First-principles data

With GGA-PBEsol, we obtain for LaAu (Cmcm) an electron-phonon mass enhancement parameter λ of 0.342 and a mean free path of electrons at 300 K of 7.235 nm.